Computed values

crystal, space group, method, E(lowest collinear) − E(spin spiral) via the generalized Bloch theorem [meV per magnetic atom]
Fe3GdSi2, No. 191, "LDA, by the generalised Bloch theorem", 0.0